Ti2MnPtC [P4/mmm] | r2SCAN | calculated electronic band gap E_g with SOC included: 0.00 eV
MgPd2PtO6 [Cmmm], calculated at 600 K | r2SCAN | cubic-to-harmonic force ratio in percent at classical thermal displacements: 18 | four-phonon scattering as a percentage of all scattering of heat-carrying phonons: 15 | off-diagonal contribution to lattice thermal conductivity in percent: 3
Na2MgSiO4 [Pc] | r2SCAN | E above hull: 0.0 meV atom⁻¹ | energy of cohesion: 5.16 eV per atom | density ρ: 2.68 g/cm3
Co8FeS8 [Fm-3m] | r2SCAN | Curie–Weiss temperature: -13 K
KNaSi4O9 [P-1] | r2SCAN | calculated band gap: 4.92 eV
I41/amd YSi2(001) on Fm-3m RbCl(100) | r2SCAN+rVV10 (remark: this method failed a lab check: work of separation) | work of separation: 0.28 J/m^2
Zr6C5O [C2/m] | r2SCAN | g(E_F): 0.21 per eV per atom
Cr2Ga(10-11) [P-3m1] | r2SCAN+rVV10 | vacuum work function: 3.62 eV